Simulation summary

PET-OMat-S (machine-learned potential) run on BaHfP2 (space group R-3m) finished: unit cell volume (hexagonal axes) = 296.8 Å³, number of formula units Z = 3
r²SCAN run on NiRuSi (space group P-62m, no. 189) finished: unit cell volume (9 atoms) = 109.5 Å³
r²SCAN run on Np (space group Pnma, no. 62) finished: cell volume = 145.3 Å³, number of atoms in the cell = 8, volume per atom = 18.17 Å³
PET-OMat-S (machine-learned potential) run on TiNb2Sb (space group Ama2) finished: cell volume V = 295.4 Å³, number of formula units Z = 4